Calculated properties

| Formula | Space group | Method | Unit-cell volume (14 atoms) [Å³] | Volume per atom [Å³] |
|---|---|---|---|---|
| defect chalcopyrite CdIn2Se4 | I-4 | AM05 | 406.0 | 29.00 |